Calculated properties

Cl₂Cr [P2₁, no. 4]
functional: MS0
magnetic moment: 0.00 μB per formula unit

Pb3Cr2Ge4O14 [P1]
functional: PBE+U
remark: another spin order may be lower
magnetic moment: 6.00 μB per formula unit

Cs5AsSe4 [P21]
functional: HSE06+D3
magnetic moment: 0.00 μB per formula unit

AsCo₃Fe₃P₂ [Pm, no. 6]
functional: PBE
remark: another spin order may be lower
magnetic moment: 6.28 μB per formula unit